Simulation summary

At the PET-MAD-S 1.6 (machine-learned potential) level, Y₂ZnIn (Imm2) shows a unit cell volume (Z = 2) of 198.5 Å³.
At the r2SCAN level, Cu3NiAl6 (Amm2) shows a volume of the conventional unit cell (Z = 2) of 269.1 Å³.
According to r2SCAN, K₇Na₈MoC₁₆ (Pm) has a unit cell volume (Z = 1) of 588.5 Å³.
At the r²SCAN+rVV10 level, Rb3ErSc2Se6 (C2/m) shows a unit cell volume of 669.4 Å³ and a number of formula units Z of 2.
According to BLYP, RuGa₂ (Fddd) has a volume of the unit cell of 368.4 Å³ and a number of atoms in the cell of 24.
At the PBEsol level, delafossite CuInO2 (R-3m) shows a unit cell volume (hexagonal axes, Z = 3) of 164.2 Å³.
At the r2SCAN level, K₂GeTeO₆ (R3) shows a unit cell volume (hexagonal axes) of 427.2 Å³ and a number of atoms in the cell of 30.
At the r2SCAN level, Mg₂TiAu₃ (P4/mmm) shows a unit cell volume (6 atoms) of 104.0 Å³.